Simulation summary

compound & symmetry & case & experiment & theory & remark & result \\
\hline
Tm2OsB6 & No. 55 & - & - & r2SCAN & - & unscreened plasma energy of the conduction electrons 1.73 eV; unscreened plasma energy (minimum over polarisation directions) 1.29 eV; lowest-energy plasmon 20.96 eV; αs (opaque sample) 57 %; T_lum (film thickness 10 nm) 27 %; spectral width of the indefinite-permittivity range 0.00 eV \\
K2NiF6 & Fm-3m & - & - & r2SCAN+U & - & energy separation between the two highest valence bands 0.00 eV \\
Cs2LiWF6 & No. 59 & - & - & HSE06 & - & calculated lowest direct bandgap 3.72 eV \\
Ba2OsO5(OH) & Cm & - & - & r2SCAN & - & volume per atom 14.5 Å3/atom \\
Mn2CoAl(111) & No. 216 & terminated by half a plane of Mn, with Mn and Co beneath & - & r2SCAN & - & electron work function 3.73 eV \\
nitinol (TiNi) & No. 62 & - & TiNi (phase not stated): density 6.4 g/cm³ & r2SCAN & - & mass density 6.623 g/cm³; mean NN distance 2.484 Å; lattice parameter a 5.158 Å; cell parameter along the b axis 4.064 Å; c lattice constant 5.097 Å; mean Ni-site bond distance (CN = 11) 2.603 Å \\
Cu2Al2S2TeSe & No. 1 & - & - & B3PW91 & - & calculated Eg^dir 2.655 eV \\
Cs2NaAl3F12 & R-3m & - & - & r2SCAN & - & E_above_hull 0.0 meV per atom; E_coh 4.99 eV atom⁻¹; mass density 3.82 g/cm³ \\
hexagonal indium nitride (10-10)/trigonal BaMg2As2(10-11) & - & - & - & r2SCAN+rVV10 with HSE06 band edges & - & valence-band edge of InN above that of BaMg2As2 -0.61 eV; conduction-band edge of InN above that of BaMg2As2 -1.50 eV \\
Ge2ON2 & Cmc21 & - & - & r2SCAN with HSE06 band edges & - & Fermi-level limit for hole doping measured upward from the top of the valence band 1.77 eV; n-type pinning energy below the conduction band minimum 0.05 eV \\
layered hexagonal MgMoN2 & - & species: H2O, start: crystal & - & r2SCAN & - & −ΔE_rxn for H2O uptake 1.80 eV per molecule; H2O uptake by weight in the first reaction step 12.2 % \\
Ti4Mn3Cu & No. 123 & - & - & r2SCAN & - & 450 nm reflectance 52 %; 550 nm reflectance 53 %; 633 nm reflectance 52 %; 650 nm reflectance 52 % \\
Pt2PdMn3 & No. 156 & spins alternating (11-20) planes & - & HSE06 & - & calculated energy band gap 0.00 eV \\
F-terminated diamond(100)/pentatitanium trisilicide interface & - & - & - & r2SCAN with HSE06 band edges & this method failed its lab check & n-type Schottky barrier height 0.62 eV; p-type Schottky barrier height 4.68 eV \\
HgZnSeS & R3m & - & - & HSE06 + spin-orbit coupling & - & undoped a-axis Seebeck coefficient at 900 K -419 uV/K; Seebeck coefficient Sc of the undoped material at 900 K -527 uV/K \\
Ca6Sn2NF & Fm-3m & - & - & r2SCAN & - & volume per atom 23.4 Å3/atom \\
B20 PtAl & P213 & +3.6% uniaxial strain along [111] & - & MEAM (force field) & - & strain energy 7.391 meV per atom; tension-positive uniaxial stress 4.109 GPa \\
Pb2MgS3 & No. 139 & - & - & MACE-MPA-0 (machine-learned potential) & - & volume per atom 24.9 Å3/atom \\
BNH glass (atomic ratio B:N:H = 63:7:30, ρ = 1.746 g/cm³) & - & - & - & r2SCAN+rVV10 & a learned potential made the glass & site-averaged B Born charge 0.25 e; site-averaged H Born charge -0.12 e; site-averaged N Born charge -1.89 e \\
Mg2Ge2As3P & C2 & holes & - & r2SCAN + spin-orbit coupling & - & thermoelectric power (TEP) at room temperature with doping of 1e+18 per cubic centimetre 388 uV/K; thermoelectric power (TEP) at room temperature with doping of 1e+19 per cubic centimetre 215 uV/K; thermoelectric power (TEP) at room temperature with doping of 1e+20 per cubic centimetre 119 uV/K; thermoelectric power (TEP) at room temperature with doping of 1e+21 per cubic centimetre 50 uV/K \\
RuO(PO4) & No. 15 & - & - & r2SCAN & - & electron DOS mass mde 1.5 mₑ; effective density of states in the conduction band at room temperature 4.5e+19 cm⁻³; spacing of the two lowest conduction bands in the spin channel of the CBM 0.32 eV; effective mass of a hole (m*h) 1.2 mₑ; density of states effective mass of holes 3.5 mₑ; Nv at room temperature 1.6e+20 cm⁻³ \\
Rb2NaInCl6 & Fm-3m & - & - & r2SCAN + spin-orbit coupling & - & spin-orbit split-off energy 0.067 eV; valence-band spin-splitting energy 0.00 meV; valence-band linear Rashba/Dresselhaus spin-splitting coefficient 0.00 eV Å; conduction-band spin splitting Δc 0.00 meV; k-linear conduction-band spin-splitting coefficient 0.00 eV Å \\
RuCo4Al5 & No. 65 & -0.8% biaxial strain in the (001) plane & - & MACE-MPA-0 (machine-learned potential) & - & strain energy 1.587 meV per atom; mean in-plane stress (negative in compression) -2.649 GPa \\
MnCuGe & No. 216 & - & - & r2SCAN & - & maximum local magnetic moment 3.92 μ_B; magnetization 1.00 T; absolute spin polarisation at the Fermi level 57 %; lowest energy among non-FM spin configurations, referenced to FM 132 meV per magnetic atom \\